Calculated properties

| Compound | Space group | Method | Remark | Result |
|---|---|---|---|---|
| CrAl | Pnma | DFT-PBEsol | doubtful | unit cell volume 202.2 Å³; number of formula units Z 8; volume per atom 12.64 Å³ |
| K2YO6I | Fm-3m | MACE-MPA-0 (machine-learned potential) | - | unit cell volume (40 atoms) 584.2 Å³; volume per atom 14.61 Å³ |
| NaSc(SeO3)2 | Pnma | hybrid DFT (HSE06) | - | unit cell volume (40 atoms) 582.8 Å³; volume per atom 14.57 Å³ |
| ZrSiN2O | Cc | DFT (r2SCAN) | - | unit cell volume 307.8 Å³; number of atoms in the cell 20 |
| LaAu$_2$ZnGa | F222 | MACE-MPA-0 (machine-learned potential) | - | unit cell volume (20 atoms) 429.5 Å³ |
| Zn$_3$HgSe$_4$ | Amm2 | Stillinger-Weber (force field) | - | unit cell volume 421.6 Å³; number of formula units Z 2 |
| MnFePdNi$_5$ | P4/mmm | DFT-PBEsol | - | unit cell volume (Z = 1) 90.74 Å³ |
| TlScO$_2$ | Pmmn | rev-vdW-DF2 | - | unit cell volume 133.0 Å³; number of formula units Z 2 |
| LaPt$_6$B$_2$ | P6/mmm | DFT (r2SCAN) | - | unit cell volume 151.9 Å³; number of atoms in the cell 9; volume per atom 16.88 Å³ |
| Cr3C2 | R-3c | DFT-PBEsol | - | unit cell volume (hexagonal axes, 30 atoms) 274.7 Å³ |
| CdZr$_3$N | Cmcm | MACE-MPA-0 (machine-learned potential) | - | unit cell volume 367.7 Å³; number of formula units Z 4 |
| MgZr$_8$ | P6/mmm | MACE-MPA-0 (machine-learned potential) | - | unit cell volume (Z = 1) 206.0 Å³ |
| CdI2-type SiS$_2$ | P$\bar{3}$m1 | PBEsol+D3(BJ) | - | unit cell volume (3 atoms) 50.82 Å³; volume per atom 16.94 Å³ |
| Li$_3$PSO$_3$ | Cm | DFT (r2SCAN) | - | unit cell volume 188.3 Å³; number of formula units Z 2; volume per atom 11.77 Å³ |
| KNa2P | Pmmn | PBEsol+D3(BJ)-ATM | doubtful: it relaxed to a cell whose proportions differ from the given one's by over 8% | unit cell volume 201.3 Å³; number of atoms in the cell 8; volume per atom 25.16 Å³ |
| Ca$_2$Cr$_2$O$_5$ | Pbam | DFT-PBEsol | not the ground state | unit cell volume 205.1 Å³; number of atoms in the cell 18 |
| RbAgSiF$_6$ | P312 | PET-MAD-S 1.6 (machine-learned potential) | - | unit cell volume 154.9 Å³; number of formula units Z 1; volume per atom 17.21 Å³ |
| inverse Heusler Fe$_2$NiSi | - | DFT-PBEsol | - | unit cell volume 172.3 Å³; number of atoms in the cell 16; volume per atom 10.77 Å³ |
| VCr$_3$Ni$_3$ | Amm2 | DFT (r2SCAN) | - | unit cell volume (Z = 4) 331.0 Å³ |
| CdZnTe$_2$ | P3m1 | DFT (r2SCAN) | - | unit cell volume 126.5 Å³; number of formula units Z 1 |
| WSCl$_4$ | I4/m | r²SCAN+rVV10 | - | unit cell volume 291.8 Å³; number of atoms in the cell 12 |
| ErTaRu$_2$ | Fm$\bar{3}$m | DFT (r2SCAN) | - | unit cell volume 270.7 Å³; number of formula units Z 4 |
| Sc2UO5F2 | Cmmm | DFT (r2SCAN) | - | unit cell volume (20 atoms) 303.0 Å³ |
| TiCoGa$_2$ | Cmcm | DFT (r2SCAN) | - | unit cell volume (Z = 4) 222.8 Å³ |